r²SCAN+rVV10 shifted to the HSE06 gap gives RbCdInP2 (space group C2/m) a refractive index (589 nm, 4° from c) of 3.06, a b-axis refractive index at 589 nm of 3.07 and an index of refraction at 589 nm approximately perpendicular to the bc-plane of 3.44.
TM predicts that Pt substituting for Au (site 1 of 3) in ScAu3O6 (space group P-1) (1 in 9) has a total spin moment per cell of 0.999 μ_B and a maximum site-projected spin moment of 0.455 μ_B.
r²SCAN+rVV10 predicts that cubic PbSe(100) on a trigonal CuScS2(11-20) substrate has a work of separation W_sep of 0.841 J/m², a smallest cross-interface atomic separation of 2.45 Å and an interfacial dipole energy of -0.849 eV.
DFT-r2SCAN gives ScAl2CON (space group R-3m, #166) a shear modulus of elasticity of 135 GPa, a Young modulus of 327 GPa, a Poisson's ratio of 0.22, a density ρ of 3.51 g/cm^3, a bulk modulus B of 191 GPa and an elastic anisotropy index Aᵁ of 0.08.